First-principles data

Within r²SCAN+rVV10, Na4SiSe4 (Pnma) is found to have a cell volume (36 atoms) of 914.8 Å³ and a volume per atom of 25.41 Å³.